Computed values

crystal  symmetry  system  method  remark  result  measured
Bi4MgTe7  P-3m1  -  r2SCAN+rVV10  -  density 7.22 g/cm^3; formation energy ΔE_cp relative to the most competing phases 4 meV per atom; cohesive energy (E_coh) 2.85 eV atom⁻¹  -
RbFeF4  Pbcm  -  r2SCAN+U  -  density 3.93 g/cm^3  -
Al3B  R-3m  -  DFT-r2SCAN  -  density 2.83 g/cm^3; formation energy ΔE_cp relative to the most competing phases 43 meV per atom; cohesive energy (E_coh) 4.22 eV atom⁻¹; N(E_F) 0.24 per eV per atom  -
Ce3EuErN5  R-3m  -  DFT-r2SCAN  -  density 8.47 g/cm^3; formation energy ΔE_cp relative to the most competing phases 16 meV per atom; N(E_F) 0.72 per eV per atom  -
Tl3PaF8  Pm-3m  -  DFT-r2SCAN  -  density 7.14 g/cm^3; formation energy ΔE_cp relative to the most competing phases 7 meV per atom; cohesive energy (E_coh) 4.68 eV atom⁻¹  -
MnP-type RuP  -  spin-unpolarized  DFT-r2SCAN  -  density 8.16 g/cm^3; cohesive energy (E_coh) 5.46 eV atom⁻¹; N(E_F) 0.618 per eV per atom  RuP (Pnma): density = 8.194 g/cm³ (x-ray)
arsenic-tellurium-selenium glass (8 at.% As, 28 at.% Te and 64 at.% Se)  -  -  r2SCAN+rVV10  -  density 4.762 g/cm^3; Young's modulus (Y) 14.352 GPa; mean coordination 2.160; average bond length 2.513 Å  -
elpasolite Cs2LiTmCl6  -  -  DFT-r2SCAN  -  density 3.83 g/cm^3; formation energy ΔE_cp relative to the most competing phases -19 meV per atom  -
brownmillerite Sr2In2O5  Ima2  -  DFT-r2SCAN  -  density 5.73 g/cm^3; formation energy ΔE_cp relative to the most competing phases 46 meV per atom; cohesive energy (E_coh) 4.87 eV atom⁻¹  -
Be4SnS4  P3m1  -  r2SCAN+rVV10  -  density 3.29 g/cm^3; formation energy ΔE_cp relative to the most competing phases 35 meV per atom; cohesive energy (E_coh) 4.54 eV atom⁻¹; N(E_F) 0.05 per eV per atom  -
RbKPdP2  Cmc21  -  r2SCAN+rVV10  -  density 4.13 g/cm^3; formation energy ΔE_cp relative to the most competing phases 93 meV per atom; cohesive energy (E_coh) 3.20 eV atom⁻¹  -
IZO glass (In:Zn = 54:46)  -  -  r2SCAN+rVV10  a learned potential made the glass  density 6.410 g/cm^3; Young's modulus (Y) 98.664 GPa; mean cation coordination number 4.925; average bond length 2.091 Å; E_form -1.669 eV atom⁻¹  -
Co2RhGa4  I4/mmm  -  DFT-r2SCAN  -  density 8.58 g/cm^3; formation energy ΔE_cp relative to the most competing phases 66 meV per atom; cohesive energy (E_coh) 4.05 eV atom⁻¹; N(E_F) 0.37 per eV per atom  -
Al4N2AsSb  Pmm2  -  DFT-r2SCAN  -  density 4.195 g/cm^3; nearest-neighbor distance averaged over all atoms 2.089 Å; a-axis lattice constant 3.339 Å; b-axis lattice constant 7.325 Å; lattice constant c 5.382 Å; average Al-site bond length (2 nearest neighbors) 1.966 Å  -
VAg2  Cmcm  -  DFT-PBEsol  not the ground state  density 9.386 g/cm^3; nearest-neighbor distance averaged over all atoms 2.729 Å; a-axis lattice constant 8.405 Å; b-axis lattice constant 4.909 Å; lattice constant c 4.574 Å; average Ag-site bond length (12 nearest neighbors) 2.818 Å  -
HfNbMn3Al  P63mc  -  DFT-r2SCAN  -  density 8.27 g/cm^3; formation energy ΔE_cp relative to the most competing phases 2 meV per atom; cohesive energy (E_coh) 4.59 eV atom⁻¹; N(E_F) 0.65 per eV per atom  -
Sc2N  R-3m  -  DFT-r2SCAN  -  density 3.60 g/cm^3; cohesive energy (E_coh) 5.70 eV atom⁻¹; N(E_F) 0.744 per eV per atom  -
Ni3GaAl3  Ia-3d  -  DFT-r2SCAN  -  density 5.98 g/cm^3; formation energy ΔE_cp relative to the most competing phases 16 meV per atom; cohesive energy (E_coh) 4.53 eV atom⁻¹; N(E_F) 0.33 per eV per atom  -
Mo5N4  P63/mmc  -  DFT-r2SCAN  -  density 9.25 g/cm^3; formation energy ΔE_cp relative to the most competing phases 127 meV per atom; cohesive energy (E_coh) 5.61 eV atom⁻¹; N(E_F) 0.41 per eV per atom  -
Si29.5Mg3.1Al2.1O65.3 glass  -  -  r2SCAN+rVV10  a learned potential made the glass  density 2.378 g/cm^3; Young's modulus (Y) 74.820 GPa; mean cation coordination number 4.053; average bond length 1.674 Å; E_form -2.964 eV atom⁻¹  -
Si30Y6.1Ca4.5O30.9N28.5 glass  -  -  r2SCAN+rVV10  a learned potential made the glass  density 3.22 g/cm^3  -
SrCaAu2In2  P-3m1  -  DFT-r2SCAN  -  density 8.070 g/cm^3; nearest-neighbor distance averaged over all atoms 2.992 Å; a-axis lattice constant 4.839 Å; lattice constant c 7.623 Å; average In-site bond length (3 nearest neighbors) 2.794 Å  -
Cr2W2N3  P-3m1  -  DFT-r2SCAN  -  density 11.84 g/cm^3; cohesive energy (E_coh) 5.90 eV atom⁻¹; N(E_F) 0.343 per eV per atom  -
amorphous Al73Y17Sc10 oxynitride with 36% N  -  -  r2SCAN+rVV10  a learned potential made the glass  density 3.634 g/cm^3; Young's modulus (Y) 162.168 GPa; mean cation coordination number 4.698; average bond length 1.987 Å; E_form -2.646 eV atom⁻¹  -
ZrRh2Bi  I4/mmm  -  DFT-PBEsol  -  density 12.01 g/cm^3; formation energy ΔE_cp relative to the most competing phases 168 meV per atom; N(E_F) 0.90 per eV per atom  -
La2Ti2SiO9  C2/m  -  DFT-r2SCAN  -  density 5.19 g/cm^3; formation energy ΔE_cp relative to the most competing phases -6 meV per atom; cohesive energy (E_coh) 6.90 eV atom⁻¹  -
TaW  Cmmm  -  r2SCAN+rVV10  -  density 18.20 g/cm^3; formation energy ΔE_cp relative to the most competing phases 45 meV per atom; cohesive energy (E_coh) 8.43 eV atom⁻¹; N(E_F) 0.75 per eV per atom  -
Mn3GeO6  R3  -  DFT-r2SCAN  -  density 5.42 g/cm^3; formation energy ΔE_cp relative to the most competing phases 27 meV per atom; cohesive energy (E_coh) 5.04 eV atom⁻¹  -
Sr2Ru3O12  I41/a  -  DFT-r2SCAN  -  density 4.17 g/cm^3; formation energy ΔE_cp relative to the most competing phases 63 meV per atom; cohesive energy (E_coh) 4.79 eV atom⁻¹; N(E_F) 0.37 per eV per atom  -
Ba2Te3  P-1  -  DFT-r2SCAN  -  density 5.11 g/cm^3; formation energy ΔE_cp relative to the most competing phases 65 meV per atom; cohesive energy (E_coh) 3.82 eV atom⁻¹  -
amorphous Si53Al26Ca21 oxynitride with 33% N  -  -  r2SCAN+rVV10  a learned potential made the glass  density 2.843 g/cm^3; Young's modulus (Y) 113.257 GPa; mean cation coordination number 4.486; average bond length 1.925 Å; E_form -2.481 eV atom⁻¹  -
Pt2Al  Fm-3m  -  DFT-r2SCAN  -  density 14.37 g/cm^3; nearest-neighbor distance averaged over all atoms 2.501 Å; a-axis lattice constant 5.777 Å; average Pt-site bond length (4 nearest neighbors) 2.501 Å  -